Q: What does HSE06 with spin–orbit coupling give for the In0.375Al0.5625Ga0.0625N/GaN interface, strained to ZnO (10−10)?
A: The calculated energy gap of In0.375Al0.5625Ga0.0625N is 2.772 eV and the calculated energy gap of GaN is 3.047 eV.